At the GGA-PBEsol level, Ti2NbSi(1 2 0) (space group P4_2/n, #86) shows a surface energy per unit area of 2.38 J m-2.
According to r2SCAN meta-GGA, the (110) surface of Ga4As3N (space group P-43m) has a surface energy per unit area of 0.53 J m-2.
According to r2SCAN meta-GGA, the (10-10) surface of Pd2InTe (space group P-6m2) has a surface energy per unit area of 0.76 J m-2.
At the r2SCAN meta-GGA level, Cr2Mn2Ir3Pt(1 1 3) (space group P-4m2, #115) shows a surface energy per unit area of 2.38 J m-2.